Ba4SbAs in #63 by SevenNet-l3i5 (machine-learned potential) => unit-cell volume 1013 Å³, number of formula units Z 4, volume per atom 42.19 Å³
simple cubic Sn by DFT (PBEsol) (remark: doubtful) => unit-cell volume 27.93 Å³, number of atoms in the cell 1, volume per atom 27.93 Å³
Y4SiGeTe2 in #10 by DFT (PBEsol) => unit-cell volume 210.5 Å³, number of formula units Z 1
Ti16Sn8O47Se in #8 by r²SCANh => unit-cell volume (144 atoms) 1567 Å³
Cu3TaS4 in #121 by DFT (PBEsol) => unit-cell volume (16 atoms) 290.5 Å³, volume per atom 18.16 Å³
NiZrSe2 in #10 by DFT (r2SCAN) => unit-cell volume 155.3 Å³, number of atoms in the cell 8
La2TaNbO8 in #8 by DFT (r2SCAN) => unit-cell volume 328.3 Å³, number of formula units Z 2
Mn7TeO12 in R-3 by DFT (r2SCAN) => unit-cell volume (hexagonal axes) 668.4 Å³, number of formula units Z 3
LaYO3 in #146 by hybrid DFT (HSE06) => unit-cell volume (hexagonal axes, 60 atoms) 950.1 Å³, volume per atom 15.83 Å³
In6PAs4Sb in #156 by GFN1-xTB (tight binding) => unit-cell volume 345.3 Å³, number of formula units Z 1
Ca4VNbO8 in Cmmm by PBE+U => unit-cell volume 374.1 Å³, number of atoms in the cell 28
Tb5Tl3 in I4/mcm by DFT (r2SCAN) => unit-cell volume 930.9 Å³, number of atoms in the cell 32